Simulation summary

ordered PbGe<sub>0.25</sub>Sn<sub>0.75</sub> [No. 8] by HSE06 → conventional cell volume 586.9 Å³, number of atoms in the cell 16
VN [No. 194] by GFN1-xTB (tight binding) → unit cell volume (Z = 2) 32.19 Å³
Pt<sub>3</sub>Sn<sub>2</sub>TeS [No. 160] by GGA-PBE → conventional cell volume (hexagonal axes, Z = 3) 472.3 Å³, volume per atom 22.49 Å³
Li<sub>3</sub>Cl<sub>2</sub>I [No. 139] by PET-OMAD-S (machine-learned potential) → unit-cell volume 239.3 Å³, number of formula units Z 2, volume per atom 19.94 Å³
MgNbZn2 [Fm-3m] by LDA → unit cell volume (Z = 4) 245.1 Å³
LiTiIrSn [F-43m] by GGA-PBEsol → volume of the conventional unit cell 243.1 Å³, number of formula units Z 4, volume per atom 15.19 Å³
AgCu<sub>2</sub>SbS<sub>4</sub> [No. 121] by optB86b-vdW → unit-cell volume (16 atoms) 334.9 Å³
B1 CsCl by r²SCAN → cell volume V 344.2 Å³, number of atoms in the cell 8
PtCu3Al6 [Pm] by GGA-PBEsol → cell volume (Z = 1) 149.4 Å³
Cs<sub>2</sub>CoCrS<sub>4</sub> [No. 5] by r2SCAN+rVV10 → cell volume (16 atoms) 453.0 Å³
TiTaVNbO<sub>8</sub> [No. 25] by MACE-MPA-0 (machine-learned potential) → unit cell volume 226.7 Å³, number of atoms in the cell 12
Hg5ZnSTe5 [P3m1] by r²SCAN → volume of the conventional unit cell 392.6 Å³, number of formula units Z 1, volume per atom 32.71 Å³
Co<sub>2</sub>ZnGe [No. 225] by r²SCAN → unit-cell volume (Z = 4) 184.3 Å³, volume per atom 11.52 Å³
CsV2HS2 [P-3m1] by r2SCAN+rVV10 → unit cell volume 110.9 Å³, number of atoms in the cell 6, volume per atom 18.49 Å³
Pb<sub>2</sub>ZrSnO<sub>6</sub> [No. 99] by SevenNet-0 (machine-learned potential) → conventional cell volume (10 atoms) 147.0 Å³
NiIr<sub>7</sub>Si<sub>8</sub> [No. 6] by r²SCAN → unit-cell volume (Z = 1) 223.4 Å³
MgMoNi<sub>2</sub>C [No. 123] by LDA → cell volume V (Z = 1) 58.83 Å³
RbAgCuTaTe<sub>4</sub> [No. 40] by r²SCAN → conventional cell volume (Z = 4) 1091 Å³
InGa<sub>5</sub>As<sub>6</sub> [No. 156] by MACE-MPA-0+D3(BJ) (machine-learned potential) → conventional cell volume 286.5 Å³, number of formula units Z 1
InGaCuO<sub>4</sub> [No. 160] by GGA-PBE → unit-cell volume (hexagonal axes, 21 atoms) 253.4 Å³
YAl [Pm-3m] by HSE06 → cell volume (Z = 1) 46.37 Å³, volume per atom 23.19 Å³
Ti<sub>2</sub>Ir<sub>3</sub>Si<sub>4</sub> [No. 64] by r²SCAN → cell volume 517.0 Å³, number of atoms in the cell 36
Ag<sub>3</sub>TeSe<sub>4</sub> [No. 31] by MACE-MPA-0 (machine-learned potential) → unit cell volume 462.9 Å³, number of formula units Z 2
LaIrSi3 [I4mm] by MACE-MPA-0 (machine-learned potential) → volume of the unit cell 183.2 Å³, number of formula units Z 2, volume per atom 18.32 Å³